Calculations on rhenium incorporated on the molybdenum sublattice (ReMo) (next to 8 Mo) in ordered W0.25Mo0.75 [No. 225] (on 1 of 24 sublattice sites) with PBEsol+DMFT yield a long-time d-shell moment in the paramagnet (maximum over sites) of 0.092 Bohr magnetons and a maximum equal-time d-shell moment of 1.746 Bohr magnetons.
With DFT-r2SCAN, we obtain for Y3ScSn2 [No. 72] a total DOS at the Fermi energy calculated with SOC of 0.61 per eV per atom.